| formula | space group | case | theory | remark | result |
|---|---|---|---|---|---|
| SnCoF₆ | R-3 | - | r2SCAN+U | - | Weiss constant θ -6.3 K |
| Ti₃SiC₂/SiGe (110) Schottky contact | - | - | r2SCAN | - | interface energy 0.85 J/m² |
| GdClF₂ | Cmcm | - | r2SCAN with spin–orbit coupling | - | spin-only saturation magnetization μ₀M_s 1.24 T |
| Hf₄Ca₄O₁₁ | Pm | hole-type charge carriers | r2SCAN with spin–orbit coupling | The undoped crystal's own electrons and holes change the coefficient by 10 μV/K or more up to 10¹⁸ per cm³ at 900 K, and the second set's often at heavier doping and lower temperature too. Those values hang on the gap, and on giving electrons and holes the same relaxation time. r2SCAN usually makes a gap too narrow. HSE06 gives these bands a gap of 1.52 eV | Seebeck coefficient at 900 K and a carrier concentration of 1e+18 cm⁻³ 492 μV K⁻¹; Seebeck coefficient at 900 K and a carrier concentration of 1e+19 cm⁻³ 415 μV K⁻¹; Seebeck coefficient at 900 K and a carrier concentration of 1e+20 cm⁻³ 230 μV K⁻¹; Seebeck coefficient at 900 K and a carrier concentration of 1e+21 cm⁻³ 94 μV K⁻¹ |
| Rh₂LaB₂ | I4/mmm | - | r2SCAN | - | 5d orbital population per La atom (occupied states) 1.9; occupied La 5d band center relative to the Fermi level -2.81 eV; 4f orbital population per La atom (occupied states) 0.2; occupied La 4f band center relative to the Fermi level -2.10 eV; 4d orbital population per Rh atom (occupied states) 8.1; occupied Rh 4d band center relative to the Fermi level -3.64 eV |
| NiMn₂Co | P4/mmm | - | LDA | not the ground state; doubtful | atomic volume 9.9 Å³/atom |
| In₄Bi₂S₉ | P-3c1 | T/K = 300 | r2SCAN | - | frequency at which the normalised accumulated lattice thermal conductivity for 100 nm crystallites reaches 50% 38 1/cm; frequency at which the normalised accumulated lattice thermal conductivity for 100 nm crystallites reaches 90% 115 1/cm |
| ilmenite-type MgGeO3 | R-3 | at 600 K | r2SCAN | - | wavenumber below which vibrational modes carry 50% of the heat current 99 1/cm; wavenumber below which vibrational modes carry 90% of the heat current 300 1/cm |
| Mn2FeAuN | P4/mmm | - | r2SCAN | - | 3d orbital population per Mn atom (occupied states) 5.5; occupied Mn 3d band center relative to the Fermi level -2.91 eV; 3d orbital population per Fe atom (occupied states) 6.6; occupied Fe 3d band center relative to the Fermi level -2.53 eV; 5d orbital population per Au atom (occupied states) 9.7; occupied Au 5d band center relative to the Fermi level -5.08 eV |
| C₈H₆N₂O₂Te₄ | P-1 | biaxially strained by -1.5% in the (010) plane | rVV10 | - | mean density of states in a window of roughly ±0.4 eV centred on E_F 0.100 states/eV per atom; strain-induced change in total energy 0.876 meV/atom; mean in-plane normal stress in the tension-positive convention -0.659 GPa |
| HfZrS2Te2 | P2/m | sheet, 1 layer | MACE-MPA-0+D3(BJ) (machine-learned potential) | - | cleaving energy 0.37 J/m² |
| brookite titanium dioxide | - | missing oxygen atom, 8c site (0.18, 0.51, 0.35), most favorable growth conditions for this defect | r2SCAN with HSE06 band edges | further charges may be stable | defect formation energy of the +2 charge state for E_F at the valence band edge -5.63 eV; defect formation energy of the +1 charge state for E_F at the valence band edge -1.79 eV; defect formation energy of the 0 charge state for E_F at the valence band edge 2.08 eV |